Calculated properties

r2SCAN+rVV10 gives Al₂WSiON₄ (P3m1) a modulus of rigidity of 88 GPa and an elastic modulus of 218 GPa. DFT-HSE06 gives the (0 0 1) surface plane of KSn₂Br₅ (I4/mcm) (terminated by a half layer of K over 2 Br, from the bulk band edges) a surface ionization potential (IP) of 5.58 eV. DFT-PBEsol gives CoPtGeSi₃ (R3m) a calculated band-gap energy of 0.00 eV. DFT-r2SCAN gives ScCr₂Pd₉ (P4/mmm) a largest sphere-integrated spin magnetisation of 3.45 μ_B. DFT-r2SCAN predicts that Ca2YPt4Ga3 (P-4m2) has a compression modulus of 101 GPa. DFT (LDA) gives TiNb₂Ta₂N₅ (P3m1) (cell parameters taken from TiNb₂Mo₂N₅) a mean density of states in a window of roughly ±0.2 eV centred on E_F of 0.283 states/eV per atom. HISS+SOC gives K₂PdF₃Br (Amm2) a calculated band-gap energy of 3.54 eV. r2SCANh predicts that Ba₅In₄Te₄S₇ (Imm2) has a formation energy of -1.61 eV/atom. r2SCAN+rVV10, harmonic predicts that La5Te4I (R-3m) has a r2SCAN frequency of the softest cell-doubling mode (imaginary shown as negative) of -20 cm⁻¹, a r2SCAN wavenumber of the highest optical mode at Γ excluding the non-analytical term of 153 cm⁻¹, a lowest zone-centre optical mode frequency calculated with r2SCAN (negative if imaginary) of 45 cm⁻¹, a highest frequency in the r²SCAN phonon dispersion of 153 cm⁻¹ and a frequency of the leading phonon instability in r²SCAN (negative, 0 if no mode is unstable) of -20 cm⁻¹. r2SCAN+D3(BJ)-ATM predicts that Cu₂Al₂SeS₃ (C2) has a formation energy of -0.95 eV/atom. HSE06 with spin-orbit coupling predicts that chalcopyrite MgSnAs₂ has a signed inversion gap at the HSE06 level (positive if normal, negative if inverted) of 1.07 eV, a HSE06 band gap including spin–orbit coupling of 1.07 eV and a topologically nontrivial band gap calculated with HSE06 of 0.00 eV. DFT-r2SCAN predicts that Zr₃NiPt₂Zn₃ (P6̄2m) has a single-crystal elastic constant C11 of 209 GPa, a single-crystal elastic constant C12 of 119 GPa, a single-crystal elastic constant C13 of 140 GPa, a single-crystal elastic constant C33 of 171 GPa and a single-crystal elastic constant C44 of 73.2 GPa. DFT-r2SCAN predicts that ErNiSi2 (Cmcm) has a modulus of rigidity of 73 GPa and an elastic modulus of 185 GPa. r2SCAN+rVV10 predicts that FrHg2F7 (Cmmm) has a magnetic moment per atom of 0.00 μB per atom. r2SCAN+rVV10 predicts that amorphous antimony-selenium-sulfur (15 at.% Sb, 51 at.% Se and 34 at.% S) (remark: a learned potential made the glass) has a specific heat capacity in the harmonic approximation at 100 K of 0.241 J g⁻¹ K⁻¹, a specific heat capacity in the harmonic approximation at 150 K of 0.288 J g⁻¹ K⁻¹, a specific heat capacity in the harmonic approximation at 200 K of 0.313 J g⁻¹ K⁻¹, a specific heat capacity in the harmonic approximation at 250 K of 0.327 J g⁻¹ K⁻¹, a specific heat capacity in the harmonic approximation at 300 K of 0.336 J g⁻¹ K⁻¹ and a specific heat capacity in the harmonic approximation at 400 K of 0.345 J g⁻¹ K⁻¹. PET-OMAD-S (machine-learned potential) gives a neutral vacant nitrogen site (site 3 of 3) in Hf₃CN₂ (P4/mmm) (48 atoms per supercell, pure elements as reference) a defect formation enthalpy ΔH_f of 4.10 eV.